yttrium gallium garnet (Y3Ga5O12) by r2SCAN => CB to CB+1 separation ΔE at the CBM k-point 1.16 eV, smallest energy separation to the next band among states near the valence band maximum 0.00 eV, minimum eigenvalue of the hole effective-mass tensor 5.76 m0, largest principal effective mass of holes 5.76 m0, absolute VBM offset between spin channels 0.00 eV, VB1–VB2 splitting at the VBM 0.00 eV